Simulation summary

crystal	space group	functional	result	experiment
C18H26N4NiO4	P-1	r2SCAN+rVV10	energy above hull 142 meV/atom; cohesive energy 4.68 eV/atom; density 1.52 g/cm³	-
Tl2Pt3SnS6	P-3m1	DFT (r2SCAN)	energy above hull 0.0 meV/atom; cohesive energy 4.11 eV/atom; density 7.67 g/cm³; formation energy with spin-orbit coupling -0.562 eV/atom	-
NaTl2AgI4	P2/m	r2SCAN+rVV10	energy above hull 44 meV/atom; cohesive energy 2.62 eV/atom; density 6.13 g/cm³; formation energy with spin-orbit coupling -0.718 eV/atom	-
Ca3Al2N4	Pnna	DFT (r2SCAN)	energy above hull 9 meV/atom; cohesive energy 4.95 eV/atom; density 3.09 g/cm³	Ca3Al2N4 (monoclinic, second polymorph): density 3.166 g/cm³ (single crystal, calculated from X-ray cell)
K3Ac3NpO8	R-3m	DFT (r2SCAN)	energy above hull 69 meV/atom; cohesive energy 5.61 eV/atom; density 6.22 g/cm³; formation energy with spin-orbit coupling -2.924 eV/atom	-
Mg2Te3O8	C2/c	DFT (r2SCAN)	energy above hull 0.0 meV/atom; cohesive energy 4.28 eV/atom; density 4.89 g/cm³; formation energy with spin-orbit coupling -1.729 eV/atom	-
Na3Cd2SbS6	C2/m	DFT (r2SCAN)	energy above hull 15 meV/atom; cohesive energy 3.02 eV/atom; density 3.97 g/cm³; formation energy with spin-orbit coupling -0.879 eV/atom	-
Li4Mn3Cr(PO4)4	Pm	r2SCAN+U	energy above hull 12 meV/atom; density 3.45 g/cm³	-
C12H6F4	P-1	r2SCAN+rVV10	energy above hull 440 meV/atom; cohesive energy 5.20 eV/atom; density 1.67 g/cm³	-
ZnIn2F4	I4/mmm	DFT (r2SCAN)	energy above hull 107 meV/atom; cohesive energy 3.47 eV/atom; density 5.25 g/cm³	-
C16H18O2	Fdd2	r2SCAN+rVV10	energy above hull 162 meV/atom; cohesive energy 4.89 eV/atom; density 1.26 g/cm³	-
Mg3VN3	Cmcm	DFT (r2SCAN)	energy above hull 43 meV/atom; cohesive energy 4.46 eV/atom; density 3.31 g/cm³	-
SrV(BO3)2	P-1	r2SCAN+U	energy above hull 47 meV/atom; density 3.83 g/cm³	-
C6H3Li2N3O7	P2_1	r2SCAN+rVV10	energy above hull 351 meV/atom; cohesive energy 5.07 eV/atom; density 1.89 g/cm³	-
SrCa5Se6	C2/m	r2SCAN+rVV10	energy above hull 8 meV/atom; cohesive energy 4.77 eV/atom; density 3.97 g/cm³	-
C19H11Cl2F3N4O	Cc	r2SCAN+rVV10	energy above hull 327 meV/atom; cohesive energy 5.18 eV/atom; density 1.62 g/cm³	-
RbPb2UBr8	P2/m	r2SCAN+U	energy above hull 58 meV/atom; density 4.85 g/cm³	-
C7H13Br3OTe	P-1	r2SCAN+rVV10	energy above hull 144 meV/atom; cohesive energy 3.96 eV/atom; density 2.62 g/cm³; formation energy with spin-orbit coupling -0.190 eV/atom	-
glaserite-type Na3Fe(PO4)2	-	r2SCAN+U	energy above hull 0.0 meV/atom; density 3.31 g/cm³	-
Li3Ag3CuF8	C2/m	r2SCAN+U	energy above hull 39 meV/atom; density 5.25 g/cm³	-
RbMoF4	P2_1/c	r2SCAN+U	energy above hull 1 meV/atom; density 4.30 g/cm³	-
RbNa3Zn2Sn2	Pm	DFT (r2SCAN)	energy above hull 60 meV/atom; cohesive energy 1.86 eV/atom; density 3.62 g/cm³; formation energy with spin-orbit coupling -0.182 eV/atom	-
Cs2RbCdH5	I4/mcm	DFT (r2SCAN)	energy above hull 15 meV/atom; cohesive energy 1.90 eV/atom; density 3.61 g/cm³	-
C12H12MnN10O2	P2_1/c	r2SCAN+rVV10	energy above hull 231 meV/atom; cohesive energy 4.93 eV/atom; density 1.74 g/cm³	-